Simulation summary

| compound | symmetry | case | method | surface energy [J/m2] |
|---|---|---|---|---|
| Ca5Pt4Au (001) | P4/mmm | top layer half a layer of Au, then Ca | r²SCAN | 0.94 |
| CdZn3S4 (110) | P-43m | - | r²SCAN | 0.51 |
| RbPrZnS3 | Pnma | (101) surface | r2SCAN+rVV10 | 0.61 |
| Nb4FeGa (210) | P4/mcc | - | r²SCAN | 2.44 |